First-principles data

SOGGA11 gives Ga3AlIn2Sb6 (P1, #1) a volume of the conventional unit cell of 373.7 Å³ and a number of atoms in the cell of 12. MACE-MPA-0 (machine-learned potential) gives Al8Pd7Ni (R3, #146) a volume of the conventional unit cell (hexagonal axes, 48 atoms) of 689.3 Å³ and a volume per atom of 14.36 Å³.